First-principles data

compound	symmetry	functional	result
CaMn$_{4}$P$_{12}$	Im$\bar{3}$	r2SCAN	Ca 3d projected DOS at the Fermi level (states/eV per Ca atom) 0.031; Mn 3d projected DOS at the Fermi level (states/eV per Mn atom) 0.79; P 3p projected DOS at the Fermi level (states/eV per P atom) 0.10
Tm$_{5}$Ir$_{2}$	C2/c	r2SCAN	Tm 5d projected DOS at the Fermi level (states/eV per Tm atom) 0.85; Ir 5d projected DOS at the Fermi level (states/eV per Ir atom) 0.17
La$_{4}$Mg$_{5}$Ge$_{6}$	Cmc2$_{1}$	r2SCAN	La 5d projected DOS at the Fermi level (states/eV per La atom) 0.12; La 4f projected DOS at the Fermi level (states/eV per La atom) 0.030; Ge 4s projected DOS at the Fermi level (states/eV per Ge atom) 0.002; Ge 4p projected DOS at the Fermi level (states/eV per Ge atom) 0.095
La8PtCu2	C2/m	r2SCAN	La 5d projected DOS at the Fermi level (states/eV per La atom) 0.88; La 4f projected DOS at the Fermi level (states/eV per La atom) 0.11; Pt 5d projected DOS at the Fermi level (states/eV per Pt atom) 0.19; Cu 3d projected DOS at the Fermi level (states/eV per Cu atom) 0.092
HfCrMn	Pm	r2SCAN	Hf 5d projected DOS at the Fermi level (states/eV per Hf atom) 0.64; Cr 3d projected DOS at the Fermi level (states/eV per Cr atom) 0.57; Mn 3d projected DOS at the Fermi level (states/eV per Mn atom) 0.39
Ni$_{5}$CuZn$_{3}$	P$\bar{6}$2m	r2SCAN	Ni 3d projected DOS at the Fermi level (states/eV per Ni atom) 0.88; Cu 3d projected DOS at the Fermi level (states/eV per Cu atom) 0.14; Zn 3d projected DOS at the Fermi level (states/eV per Zn atom) 0.013
Hf$_{8}$RuTe$_{6}$	Pmmn	r2SCAN	Hf 5d projected DOS at the Fermi level (states/eV per Hf atom) 0.67; Ru 4d projected DOS at the Fermi level (states/eV per Ru atom) 0.32; Te 5s projected DOS at the Fermi level (states/eV per Te atom) 0.006; Te 5p projected DOS at the Fermi level (states/eV per Te atom) 0.099
Ca$_{11}$Cu$_{4}$In$_{9}$	Cmmm	r2SCAN	Ca 3d projected DOS at the Fermi level (states/eV per Ca atom) 0.40; Cu 3d projected DOS at the Fermi level (states/eV per Cu atom) 0.045; In 5s projected DOS at the Fermi level (states/eV per In atom) 0.034; In 5p projected DOS at the Fermi level (states/eV per In atom) 0.41
Cu$_{8}$Au$_{4}$Ga	Pmm2	r2SCAN	Cu 3d projected DOS at the Fermi level (states/eV per Cu atom) 0.089; Au 5d projected DOS at the Fermi level (states/eV per Au atom) 0.068; Ga 4s projected DOS at the Fermi level (states/eV per Ga atom) 0.11; Ga 4p projected DOS at the Fermi level (states/eV per Ga atom) 0.35
face-centered cubic Nd	-	r2SCAN	Nd 5d projected DOS at the Fermi level (states/eV per Nd atom) 1.21
NdIrGe	Pnma	r2SCAN	Nd 5d projected DOS at the Fermi level (states/eV per Nd atom) 0.50; Ir 5d projected DOS at the Fermi level (states/eV per Ir atom) 0.51; Ge 4s projected DOS at the Fermi level (states/eV per Ge atom) 0.035; Ge 4p projected DOS at the Fermi level (states/eV per Ge atom) 0.47
BaZnAl2	R3m	r2SCAN	Ba 5d projected DOS at the Fermi level (states/eV per Ba atom) 0.86; Zn 3d projected DOS at the Fermi level (states/eV per Zn atom) 0.011; Al 3p projected DOS at the Fermi level (states/eV per Al atom) 0.32